First-principles data

crystal & symmetry & method & result \\
\hline
La$_3$NiZn$_3$ & Imm2, orthorhombic & DFT-r2SCAN & average Bader charge of La 1.17 e; average Bader charge of Ni -0.94 e; average Bader charge of Zn -0.86 e \\
Ag2GaBi & R-3m & DFT-r2SCAN & average Bader charge of Ag -0.20 e; average Bader charge of Ga 0.25 e; average Bader charge of Bi 0.16 e \\
BiCdO$_3$ & R3, rhombohedral & DFT-r2SCAN & average Bader charge of Bi 2.24 e; average Bader charge of Cd 1.33 e; average Bader charge of O -1.19 e \\